Pt2Bi2Te (P21/m); r²SCAN+rVV10; ρλ along the worst axis 37.2 ×10⁻¹⁶ Ω m²
DyCuSn (P63/mmc); r2SCAN; ρλ along the worst axis 45.1 ×10⁻¹⁶ Ω m²
BaHfZn4 (P6/mmm); r2SCAN; ρλ along the worst axis 47.5 ×10⁻¹⁶ Ω m²
Mg2Pd6Ag (P42/mnm); r2SCAN; ρλ along the worst axis 32.6 ×10⁻¹⁶ Ω m²
YScCo2Al (Imm2); r2SCAN; ρλ along the worst axis 30.5 ×10⁻¹⁶ Ω m²
Zr2CuAs (P21/m); r2SCAN; ρλ along the worst axis 32.8 ×10⁻¹⁶ Ω m²
La2Rh3IrSi4 (P-4m2); r2SCAN; ρλ along the worst axis 22.7 ×10⁻¹⁶ Ω m²
PdPt5Zn6 (P2/m); r2SCAN; ρλ along the worst axis 16.5 ×10⁻¹⁶ Ω m²
Sc6GeAs3S2 (C2/m); r2SCAN; ρλ along the worst axis 38.3 ×10⁻¹⁶ Ω m²
ZnZrTe2 (Amm2); r2SCAN; ρλ along the worst axis 117 ×10⁻¹⁶ Ω m²
Cs2Pa3UO12 (R-3m); r2SCAN; ρλ along the worst axis 124 ×10⁻¹⁶ Ω m²; spin polarization of the current -88 %
Sr2Zn4InGe3 (P-4m2); r2SCAN; ρλ along the worst axis 185 ×10⁻¹⁶ Ω m²
Sc2CrRh9 (P4/mmm); r2SCAN; ρλ along the worst axis 17.0 ×10⁻¹⁶ Ω m²
Ba2IrZn3Sn4 (P-4m2); r2SCAN; ρλ along the worst axis 46.2 ×10⁻¹⁶ Ω m²
Mg16Al12F (Cm); r2SCAN; ρλ along the worst axis 25.2 ×10⁻¹⁶ Ω m²
Ti2TaGaC2 (P63/mmc); r2SCAN; ρλ along the worst axis 20.3 ×10⁻¹⁶ Ω m²
Pt3Te8 (R-3); r²SCAN+rVV10; ρλ along the worst axis 22.5 ×10⁻¹⁶ Ω m²
Nb2RuSi2 (C2/m); r2SCAN; ρλ along the worst axis 27.7 ×10⁻¹⁶ Ω m²
CrAu6Al2 (Fmmm); r2SCAN; ρλ along the worst axis 31.8 ×10⁻¹⁶ Ω m²
Hf5ZnIn4 (P4/mmm); r2SCAN; ρλ along the worst axis 32.9 ×10⁻¹⁶ Ω m²
PdPt6Sn (P4/mmm); r2SCAN; ρλ along the worst axis 8.06 ×10⁻¹⁶ Ω m²
ZrAgSi (P-6m2); r2SCAN; ρλ along the worst axis 33.6 ×10⁻¹⁶ Ω m²
HfTi2PtN (P4/mmm); r2SCAN; ρλ along the worst axis 20.4 ×10⁻¹⁶ Ω m²
NiCoVS4 (Imma); r2SCAN; ρλ along the worst axis 29.2 ×10⁻¹⁶ Ω m²; spin polarization of the current -3 %